Calculated properties

r²SCAN predicts that NaLi2Sb [Fm-3m] has a dominant Raman mode frequency of 300 cm⁻¹, a percentage contribution of the strongest mode to the total integrated Raman intensity of 100, an absolute Raman efficiency of the dominant peak of 350 ×10⁻⁹ per cm per sr, a Raman efficiency summed over all modes of 350 ×10⁻⁹ per cm per sr and a mean ε_∞ of 7.76. r²SCAN gives a CsAg3Cu4Al8Te16(114) slab [No. 82] (remark: perhaps lowered by a distortion) a γ_surf of 0.24 J m-2.